{"formula": "MoMgN2", "sg": "P63/mmc", "case": "+1% uniaxial deformation along [0001]", "xc": "r2SCAN+SOC", "energy relative to the unstrained cell [meV/atom]": 1.585, "uniaxial stress, positive in tension [GPa]": 5.246}
{"formula": "Cs2TbDyS4", "sg": "P-3m1", "xc": "r2SCAN+rVV10 shifted to the HSE06 gap", "refractive index at long wavelengths": 2.18, "electronic permittivity": 4.76, "refractive index at 589 nm": 2.28, "birefringence at long wavelengths": 0.054, "birefringence at 589 nm": 0.067, "Abbe number": 16}